Simulation summary

La3Li2Ga2 [C2/m]
functional: DFT-r2SCAN
cell volume (14 atoms): 364.6 Å³